| formula | space group | method | result |
|---|---|---|---|
| Sr₅In₅Sn | P-6m2, hexagonal | DFT-r2SCAN | unit cell volume 360.4 Å³; number of atoms in the cell 11 |
| ScWO4 | Cmmm | DFT-r2SCAN | unit cell volume (Z = 2) 139.0 Å³ |
| Mn₂ZnC | R3m, rhombohedral | DFT-PBEsol | unit cell volume (hexagonal axes) 127.3 Å³; number of formula units Z 3 |
| Ca2HfZrSbP3 | Pm | DFT-r2SCAN | unit cell volume 182.3 Å³; number of formula units Z 1 |